DFT results

La6Sn2CN [Fm-3m]; DFT-r2SCAN; G-modulus: 44.1 GPa; E: 109 GPa; negative ratio of transverse to axial strain: 0.24; density ρ: 6.61 g/cc; bulk modulus (K): 70.5 GPa; A_U: 0.09
silver chloride (Ag5Cl7) [P-1]; r2SCAN+rVV10; G-modulus: 11 GPa; E: 29 GPa
Pd3Au4 [C2/m]; DFT-r2SCAN; G-modulus: 43 GPa; E: 118 GPa
LaMoB3 [P21/m]; DFT-r2SCAN; G-modulus: 129 GPa; E: 311 GPa; negative ratio of transverse to axial strain: 0.20; density ρ: 7.26 g/cc; bulk modulus (K): 174 GPa; A_U: 0.19
Nb3GeC [Cmcm]; DFT-r2SCAN; G-modulus: 110 GPa; E: 284 GPa
ZrCu3Al2 intermetallic [P6/mmm]; DFT-r2SCAN; G-modulus: 82.9 GPa; E: 206 GPa; negative ratio of transverse to axial strain: 0.24; density ρ: 6.34 g/cc; bulk modulus (K): 134 GPa; A_U: 0.06
Heusler ScPd2Pb; DFT-r2SCAN; G-modulus: 27.4 GPa; E: 76.6 GPa; negative ratio of transverse to axial strain: 0.40; density ρ: 10.6 g/cc; bulk modulus (K): 122 GPa; A_U: 3.8
Hf3TiSn2C2 [P3m1]; DFT-r2SCAN; G-modulus: 93.5 GPa; E: 231 GPa; negative ratio of transverse to axial strain: 0.23; density ρ: 10.5 g/cc; bulk modulus (K): 145 GPa; A_U: 0.07
Y6Si2PTe3 [C2/m]; r2SCAN+rVV10; G-modulus: 47.0 GPa; E: 115 GPa; negative ratio of transverse to axial strain: 0.23; density ρ: 5.20 g/cc; bulk modulus (K): 70.9 GPa; A_U: 0.69
Zr4CN [I41md]; DFT-r2SCAN; G-modulus: 94.5 GPa; E: 240 GPa; negative ratio of transverse to axial strain: 0.27; density ρ: 6.50 g/cc; bulk modulus (K): 171 GPa; A_U: 0.53
sodium yttrium magnesium fluoride (NaYMgF6) [P3]; DFT-r2SCAN; G-modulus: 45 GPa; E: 116 GPa
beta-barium hydroxide; r2SCAN+rVV10; G-modulus: 23 GPa; E: 60 GPa
europium rhodium silicide (EuRh2Si2) [I4/mmm]; DFT-r2SCAN; G-modulus: 86.5 GPa; E: 210 GPa; negative ratio of transverse to axial strain: 0.22; density ρ: 8.05 g/cc; bulk modulus (K): 120 GPa; A_U: 0.37
Au2AsP2 [C2/m]; DFT-r2SCAN; G-modulus: 34 GPa; E: 90 GPa
benitoite-type BaTiGe3O9; DFT-r2SCAN; G-modulus: 47.3 GPa; E: 123 GPa; negative ratio of transverse to axial strain: 0.30; density ρ: 4.42 g/cc; bulk modulus (K): 104 GPa; A_U: 0.07
tritin tetroxide [P21/c]; r2SCAN+rVV10; G-modulus: 34.6 GPa; E: 81.5 GPa; negative ratio of transverse to axial strain: 0.18; density ρ: 6.17 g/cc; bulk modulus (K): 33.5 GPa; A_U: 2.6
MgTaIr2 intermetallic [I4/mmm]; DFT-r2SCAN; G-modulus: 123 GPa; E: 315 GPa; negative ratio of transverse to axial strain: 0.28; density ρ: 15.9 g/cc; bulk modulus (K): 241 GPa; A_U: 0.23
LaMgAg2In2 [P-3m1]; DFT-r2SCAN; G-modulus: 24.0 GPa; E: 64.0 GPa; negative ratio of transverse to axial strain: 0.33; density ρ: 7.06 g/cc; bulk modulus (K): 61.6 GPa; A_U: 0.75
Y2Pt4Ga3Sn intermetallic [P-4m2]; DFT-r2SCAN; G-modulus: 41.5 GPa; E: 113 GPa; negative ratio of transverse to axial strain: 0.37; density ρ: 11.3 g/cc; bulk modulus (K): 140 GPa; A_U: 0.55
La4B2N5 [C2/m]; DFT-r2SCAN; G-modulus: 73.7 GPa; E: 188 GPa; negative ratio of transverse to axial strain: 0.27; density ρ: 6.53 g/cc; bulk modulus (K): 137 GPa; A_U: 0.25
vanadium carbide (V3C) [Cmcm]; DFT-r2SCAN; G-modulus: 145 GPa; E: 366 GPa
sodium manganese chloride (NaMn3Cl8) [C2/m]; r2SCAN+U+rVV10; G-modulus: 10.8 GPa; E: 27.5 GPa; negative ratio of transverse to axial strain: 0.27; density ρ: 2.83 g/cc; bulk modulus (K): 18.0 GPa; A_U: 3.0
strontium lanthanum telluride (SrLa2Te4) [I-42d]; r2SCAN+rVV10; G-modulus: 27.2 GPa; E: 68.7 GPa; negative ratio of transverse to axial strain: 0.26; density ρ: 6.29 g/cc; bulk modulus (K): 48.3 GPa; A_U: 0.30
LaRhPdGa2 [P4/nmm]; DFT-r2SCAN; G-modulus: 34.6 GPa; E: 94.5 GPa; negative ratio of transverse to axial strain: 0.36; density ρ: 8.45 g/cc; bulk modulus (K): 116 GPa; A_U: 0.02